With r2SCAN and HSE06, we obtain for Cr₃Al₂CoS₈ (R3m) a peak electromechanical coupling k² of the shear thickness mode of 1.9 %, a maximum effective transverse piezoelectric coefficient e31,f of 0.38 C/m2 and an energy-harvesting figure of merit FOM_max of 1.4 GPa.
With r2SCAN meta-GGA, we obtain for ScY₂N₃ (P3̄m1) (absolute temperature 600 K) an intragrain lattice thermal conductivity along a for a grain size of 100 nm of 5.0 W/mK, a lattice thermal conductivity along the b axis within a single 100 nm grain of 5.0 W/mK and a c-axis κph within one 100 nm crystallite of 4.4 W/mK.
Calculations on a Mg-for-Cu substitution in HgCu₂GeSe₂S₂ (C2) with r2SCAN with HSE06 band edges yield a (1+/0) CTL above the VBM of 0.75 eV and a (1+/0) CTL below the CBM of 0.01 eV.
With r2SCAN+rVV10, we obtain for ordered Mg₁.₅Zn₀.₅Co (Fd3̄m) a density ρ of 4.35 g cm⁻³, a formation energy ΔEcp relative to the most competing phases of 73 meV/atom, a cohesive energy per atom of 2.82 eV per atom and a Fermi-level density of states of 0.45 per eV per atom.